crystal & symmetry & method & rms vibrational amplitude of vanadium along a single axis at T = 298 K [Å] & rms vibrational amplitude of oxygen along a single axis at T = 298 K [Å] \\
\hline
V2O5 & Pnma & r2SCAN+rVV10 & 0.082 & 0.111 \\